| Formula | Symmetry | Functional | Result |
|---|---|---|---|
| lanthanum gold selenide LaAuSe2 | Pnnm | DFT-r2SCAN | volume of the conventional unit cell 229.6 Å³; number of formula units Z 2 |
| MnGe2O6 | Pnnm | DFT-r2SCAN | cell volume (Z = 2) 167.2 Å³ |
| lanthanum copper oxide La8Cu3O16 | P-1 | DFT-r2SCAN | unit-cell volume 737.6 Å³; number of atoms in the cell 54; volume per atom 13.66 Å³ |
| VRhIr4 | Cmmm | DFT-r2SCAN | cell volume V (Z = 2) 166.4 Å³ |
| Pt-Cu compound PtCu2 | P-3m1 | vdW-DF-C09 | unit cell volume 38.59 Å³; number of formula units Z 1 |
| Ca2LaYGa4Ge4 | C2/m | DFT-r2SCAN | unit cell volume 545.5 Å³; number of formula units Z 2; volume per atom 22.73 Å³ |
| zircon-type BNbO4 | - | DFT (LDA) | unit cell volume (24 atoms) 207.7 Å³; volume per atom 8.655 Å³ |
| Sr-Sn compound SrSn | Cmcm | DFT-r2SCAN | unit cell volume (Z = 4) 279.0 Å³ |